## Ta$_{2}$PtGa$_{3}$ (P6$_{3}$/mmc)
r2SCAN results
5d-projected local density of states at the Fermi level per eV per tantalum atom: 0.55
5d-projected local density of states at the Fermi level per eV per platinum atom: 0.21
4s-projected local density of states at the Fermi level per eV per gallium atom: 0.010
4p-projected local density of states at the Fermi level per eV per gallium atom: 0.11

## CsK$_{2}$Ag$_{2}$Cl$_{7}$ (I4/mmm)
r2SCAN+rVV10 results
4d-projected local density of states at the Fermi level per eV per silver atom: 0.38
3p-projected local density of states at the Fermi level per eV per chlorine atom: 0.20

## CaTiIr$_{2}$ (P4/mmm)
r2SCAN results
3d-projected local density of states at the Fermi level per eV per calcium atom: 0.18
3d-projected local density of states at the Fermi level per eV per titanium atom: 0.31
5d-projected local density of states at the Fermi level per eV per iridium atom: 0.25

## Ba$_{4}$Pd$_{2}$Zn (Cm)
r2SCAN results
5d-projected local density of states at the Fermi level per eV per barium atom: 0.70
4d-projected local density of states at the Fermi level per eV per palladium atom: 0.071
3d-projected local density of states at the Fermi level per eV per zinc atom: 0.003

## LaAu$_{4}$Ge (Cmcm)
r2SCAN results
5d-projected local density of states at the Fermi level per eV per lanthanum atom: 0.44
4f-projected local density of states at the Fermi level per eV per lanthanum atom: 0.079
5d-projected local density of states at the Fermi level per eV per gold atom: 0.077
4s-projected local density of states at the Fermi level per eV per germanium atom: 0.049
4p-projected local density of states at the Fermi level per eV per germanium atom: 0.41

## La2IrGa3 (Cm)
r2SCAN results
5d-projected local density of states at the Fermi level per eV per lanthanum atom: 0.71
4f-projected local density of states at the Fermi level per eV per lanthanum atom: 0.091
5d-projected local density of states at the Fermi level per eV per iridium atom: 0.38
4s-projected local density of states at the Fermi level per eV per gallium atom: 0.052
4p-projected local density of states at the Fermi level per eV per gallium atom: 0.37

## Cs$_{2}$Cu$_{2}$PuO$_{6}$ (C2/m)
r2SCAN+U results
3d-projected local density of states at the Fermi level per eV per copper atom: 0.12
6d-projected local density of states at the Fermi level per eV per plutonium atom: 0.008
5f-projected local density of states at the Fermi level per eV per plutonium atom: 0.075
2p-projected local density of states at the Fermi level per eV per oxygen atom: 0.024

## La$_{3}$NiGa$_{10}$ (Pmmm)
r2SCAN results
5d-projected local density of states at the Fermi level per eV per lanthanum atom: 0.53
4f-projected local density of states at the Fermi level per eV per lanthanum atom: 0.075
3d-projected local density of states at the Fermi level per eV per nickel atom: 0.28
4s-projected local density of states at the Fermi level per eV per gallium atom: 0.030
4p-projected local density of states at the Fermi level per eV per gallium atom: 0.17

## YPd$_{4}$CuZn$_{2}$ (R$\bar{3}$m)
r2SCAN results
4d-projected local density of states at the Fermi level per eV per yttrium atom: 0.72
4d-projected local density of states at the Fermi level per eV per palladium atom: 0.20
3d-projected local density of states at the Fermi level per eV per copper atom: 0.11
3d-projected local density of states at the Fermi level per eV per zinc atom: 0.009

## RhS$_{2}$Br$_{12}$ (R$\bar{3}$m)
r2SCAN+rVV10 results
4d-projected local density of states at the Fermi level per eV per rhodium atom: 2.94
3p-projected local density of states at the Fermi level per eV per sulfur atom: 0.25
4p-projected local density of states at the Fermi level per eV per bromine atom: 0.42

## CaNi6P4 (P-6m2)
r2SCAN results
3d-projected local density of states at the Fermi level per eV per calcium atom: 0.20
3d-projected local density of states at the Fermi level per eV per nickel atom: 0.54
3p-projected local density of states at the Fermi level per eV per phosphorus atom: 0.34

## PaBe$_{13}$ (Fm$\bar{3}$c)
r2SCAN results
6d-projected local density of states at the Fermi level per eV per protactinium atom: 0.40
5f-projected local density of states at the Fermi level per eV per protactinium atom: 2.12